{"formula": "Cu7Zn9", "sg": "Pm-3m", "xc": "r²SCAN", "volume of the unit cell (Z = 1) [Å³]": 201.6, "volume per atom [Å³]": 12.60}
{"formula": "Co2N", "sg": "Pnnm", "xc": "r²SCAN", "volume of the unit cell (6 atoms) [Å³]": 54.96, "volume per atom [Å³]": 9.160}
{"formula": "Ti4Ni3Rh", "sg": "R-3m", "xc": "r²SCAN", "volume of the unit cell (hexagonal axes, 24 atoms) [Å³]": 329.8}
{"formula": "tetragonal CsRb4Br5", "sg": "I4/mmm", "xc": "PET-OMAD-S (machine-learned potential)", "volume of the unit cell [Å³]": 830.5, "number of formula units Z": 2}
{"formula": "trigonal InAlWO6", "sg": "P-31c", "xc": "r²SCAN+D3(BJ)", "volume of the unit cell (Z = 2) [Å³]": 195.9, "volume per atom [Å³]": 10.88}
{"formula": "tetragonal Ca2Eu2Sb2O", "sg": "I4/mmm", "xc": "r²SCAN+rVV10", "volume of the unit cell (Z = 2) [Å³]": 369.6}
{"formula": "tetragonal LuIr2B2N", "sg": "I4/mmm", "xc": "GGA-PBEsol", "volume of the unit cell [Å³]": 143.3, "number of atoms in the cell": 12}
{"formula": "tetragonal Sr2CrO4", "sg": "I4/mmm", "xc": "r²SCAN+U", "volume of the unit cell (28 atoms) [Å³]": 364.3}
{"formula": "rhombohedral Ca4HfAs4", "sg": "R-3m", "xc": "r²SCAN", "volume of the unit cell (hexagonal axes, 27 atoms) [Å³]": 707.9, "volume per atom [Å³]": 26.22}
{"formula": "Mg2GaSbN4", "sg": "P2/c", "xc": "r²SCAN+rVV10", "volume of the unit cell (Z = 2) [Å³]": 165.8, "volume per atom [Å³]": 10.36}
{"formula": "tetragonal LaMnPdSi2", "sg": "I-4m2", "xc": "r²SCAN", "volume of the unit cell [Å³]": 184.5, "number of atoms in the cell": 10}
{"formula": "tetragonal Ru2GeGa", "sg": "P4/mmm", "xc": "HSE06", "volume of the unit cell [Å³]": 53.48, "number of formula units Z": 1}
{"formula": "tetragonal Pt2AuZn3", "sg": "P4/mmm", "xc": "r²SCAN", "volume of the unit cell [Å³]": 88.02, "number of atoms in the cell": 6}
{"formula": "orthorhombic Ag2TeS", "sg": "Cmc21", "xc": "PET-OMAD-S (machine-learned potential)", "volume of the unit cell [Å³]": 377.9, "number of formula units Z": 4}
{"formula": "tetragonal CsReCl5", "sg": "P4/mmm", "xc": "r²SCAN+rVV10", "volume of the unit cell [Å³]": 231.6, "number of atoms in the cell": 7}
{"formula": "monoclinic GeRu2O7", "sg": "P21/c", "xc": "r²SCAN+rVV10", "volume of the unit cell (Z = 8) [Å³]": 805.6}
{"formula": "triclinic KAg2CuCl6", "sg": "P1", "xc": "r²SCAN+U+rVV10", "volume of the unit cell [Å³]": 241.3, "number of atoms in the cell": 10}
{"formula": "ZrTiTe4Br4", "sg": "C2", "xc": "HSE06+D3(BJ)", "volume of the unit cell [Å³]": 554.9, "number of formula units Z": 2}
{"formula": "BeHg2Cd2S5", "sg": "Imm2", "xc": "r²SCAN-L", "volume of the unit cell [Å³]": 466.6, "number of atoms in the cell": 20, "volume per atom [Å³]": 23.33}
{"formula": "tetragonal CaMg14FeO16", "sg": "P4/mmm", "xc": "r²SCAN+U", "volume of the unit cell (32 atoms) [Å³]": 309.8}
{"formula": "AgAlS2", "sg": "Pna21", "xc": "LDA", "volume of the unit cell [Å³]": 322.9, "number of atoms in the cell": 16}
{"formula": "B2 CaHg", "xc": "GGA-PBE", "volume of the unit cell (2 atoms) [Å³]": 54.90}
{"formula": "trigonal InAl2Sb3", "sg": "P3m1", "xc": "RPBE", "volume of the unit cell (Z = 1) [Å³]": 197.6, "volume per atom [Å³]": 32.93}
{"formula": "tetragonal GaAl2BN4", "sg": "I-4", "xc": "GGA-PBE", "volume of the unit cell (16 atoms) [Å³]": 153.1, "volume per atom [Å³]": 9.570}
{"formula": "hexagonal Ta2NiAl3", "sg": "P63/mmc", "xc": "GGA-PBEsol", "volume of the unit cell [Å³]": 173.4, "number of formula units Z": 2}
{"formula": "rhombohedral BiIn3Te6", "sg": "R3m", "xc": "r²SCAN+rVV10", "volume of the unit cell (hexagonal axes, 30 atoms) [Å³]": 1053, "volume per atom [Å³]": 35.10}
{"formula": "Mg2CoSn", "sg": "P63/mmc", "xc": "HSE06", "volume of the unit cell (Z = 2) [Å³]": 142.8}
{"formula": "hexagonal tantalum mononitride (TaN)", "sg": "P-6m2", "xc": "LDA", "volume of the unit cell (Z = 1) [Å³]": 20.86}
{"formula": "SiSn", "sg": "P-6m2", "xc": "GGA-PBEsol", "volume of the unit cell [Å³]": 107.1, "number of atoms in the cell": 4}
{"formula": "BaMg2AuSi", "sg": "I4mm", "xc": "PET-OMat-S (machine-learned potential)", "volume of the unit cell (10 atoms) [Å³]": 249.1, "volume per atom [Å³]": 24.91}
{"formula": "hexagonal Ta2VN3", "sg": "P-6", "xc": "r²SCAN+rVV10", "volume of the unit cell (Z = 1) [Å³]": 63.97, "volume per atom [Å³]": 10.66}
{"formula": "tetragonal AgTl3As2Se2", "sg": "P-4m2", "xc": "GGA-PBEsol", "volume of the unit cell (Z = 1) [Å³]": 235.0}